DFT results

r2SCAN+U+rVV10 predicts that CuMn2Cl6 (space group C2/m, No. 12) has a mean spins within spheres (Cu) of 0.50 μB and a mean spins within spheres (Mn) of 4.40 μB.

r2SCAN gives V5Co (space group Cmmm, No. 65) a mean spins within spheres (Co) of 1.19 μB.

r2SCAN gives Ti8FeRh3 (space group P4/mmm, No. 123) a mean spins within spheres (Fe) of 0.73 μB.